Simulation summary

Calculations on zinc-blende CSn with PET-MAD-S 1.6+D3(BJ) (machine-learned potential) yield a volume of the unit cell (Z = 4) of 127.5 Å³.
Calculations on orthorhombic ClFeO (No. 59) with HSE06 yield a volume of the unit cell (6 atoms) of 110.7 Å³.
With r²SCAN, we obtain for tetragonal Mn2Sb (P4/nmm) a volume of the unit cell (Z = 2) of 113.6 Å³.
With AM05, we obtain for rutile O<sub>2</sub>Ru a volume of the unit cell of 61.95 Å³, a number of formula units Z of 2 and a volume per atom of 10.32 Å³.
With r²SCAN+rVV10, we obtain for rhombohedral Ga<sub>5</sub>La<sub>2</sub>Sr (No. 166) a volume of the unit cell (hexagonal axes) of 1253 Å³ and a number of formula units Z of 6.
With PBEsol, we obtain for cubic perovskite NiO<sub>3</sub>Sm a volume of the unit cell (5 atoms) of 51.86 Å³.
With PBEsol, we obtain for cubic Cd<sub>12</sub>V (No. 204) a volume of the unit cell of 546.2 Å³ and a number of atoms in the cell of 26.
With r²SCAN, we obtain for orthorhombic IrN<sub>2</sub>PtSr<sub>2</sub> (No. 47) a volume of the unit cell of 112.0 Å³ and a number of formula units Z of 1.
With r²SCAN, we obtain for hexagonal Au<sub>2</sub>Sr (No. 191) a volume of the unit cell of 76.42 Å³ and a number of formula units Z of 1.
With r²SCAN+rVV10, we obtain for ZrIn2SiTe (P4/nmm) a volume of the unit cell of 232.5 Å³ and a number of formula units Z of 2.
With r²SCAN, we obtain for orthorhombic Cu<sub>2</sub>GeS<sub>2</sub>Se (No. 36) a volume of the unit cell (24 atoms) of 463.9 Å³ and a volume per atom of 19.33 Å³.
With r²SCAN, we obtain for ScTi3Rh12 (P4/mmm) a volume of the unit cell (16 atoms) of 226.6 Å³.
With r²SCAN, we obtain for orthorhombic Hf<sub>3</sub>Ru<sub>4</sub>Zr (No. 47) a volume of the unit cell (8 atoms) of 135.8 Å³.
With r²SCAN+rVV10, we obtain for HfBr3 (P63/mcm) a volume of the unit cell (Z = 2) of 238.8 Å³.
With WC, we obtain for rhombohedral AsB<sub>2</sub>Sb (No. 160) a volume of the unit cell (hexagonal axes, Z = 3) of 188.3 Å³.
Calculations on KCo(SO4)2 (P-1) with r²SCAN+U yield a volume of the unit cell of 158.9 Å³ and a number of atoms in the cell of 12.
With SevenNet-0 (machine-learned potential), we obtain for rhombohedral Al<sub>3</sub>Si<sub>2</sub> (No. 166) a volume of the unit cell (hexagonal axes) of 232.7 Å³ and a number of formula units Z of 3.
With r²SCAN, we obtain for cubic Cu<sub>4</sub>HoMg (No. 216) a volume of the unit cell (24 atoms) of 363.4 Å³.
With r²SCAN, we obtain for tetragonal F<sub>2</sub>Pd (No. 87) a volume of the unit cell (Z = 8) of 420.2 Å³.
Calculations on monoclinic HfS<sub>4</sub>Se<sub>4</sub>Zr<sub>3</sub> (No. 5) with LDA yield a volume of the unit cell (24 atoms) of 556.8 Å³.
With PBE, we obtain for L21 Cu<sub>2</sub>InLa a volume of the unit cell of 329.0 Å³ and a number of formula units Z of 4.
Calculations on NbIrTiAl (F-43m) with HISS (remark: not the ground state) yield a volume of the unit cell (16 atoms) of 247.4 Å³.
With r²SCAN, we obtain for cubic Bi<sub>4</sub>Th<sub>3</sub> (No. 220) a volume of the unit cell (Z = 4) of 902.4 Å³.
Calculations on orthorhombic Al<sub>8</sub>Co<sub>3</sub>Ni<sub>5</sub> (No. 47) with PBEsol yield a volume of the unit cell of 185.2 Å³, a number of atoms in the cell of 16 and a volume per atom of 11.57 Å³.
Calculations on monoclinic BiSbTe<sub>5</sub> (No. 8) with rev-vdW-DF2 yield a volume of the unit cell of 500.1 Å³, a number of formula units Z of 2 and a volume per atom of 35.72 Å³.
With r²SCAN+rVV10, we obtain for cubic CaIn<sub>2</sub>O<sub>4</sub> (No. 227) a volume of the unit cell (Z = 8) of 792.4 Å³.
Calculations on orthorhombic KO<sub>6</sub>ScZr<sub>2</sub> (No. 25) with MACE-MPA-0 (machine-learned potential) yield a volume of the unit cell (Z = 1) of 149.1 Å³.
With PET-MAD-S 1.6 (machine-learned potential), we obtain for alpha-N<sub>5</sub>P<sub>3</sub> (No. 15) a volume of the unit cell of 394.9 Å³ and a number of formula units Z of 4.
Calculations on monoclinic Be<sub>3</sub>F<sub>4</sub>H<sub>4</sub>Mg (No. 5) with r²SCAN yield a volume of the unit cell (Z = 2) of 287.9 Å³.
Calculations on tetragonal CN<sub>3</sub>Nb<sub>2</sub>Zr<sub>2</sub> (No. 99) with r²SCAN yield a volume of the unit cell (8 atoms) of 92.53 Å³ and a volume per atom of 11.57 Å³.
Calculations on BaCuZnAl (R3m) with SevenNet-0 (machine-learned potential) yield a volume of the unit cell (hexagonal axes, 12 atoms) of 292.9 Å³.
Calculations on NaYOsH6 (F-43m) with MACE-MPA-0 (machine-learned potential) yield a volume of the unit cell of 351.4 Å³ and a number of formula units Z of 4.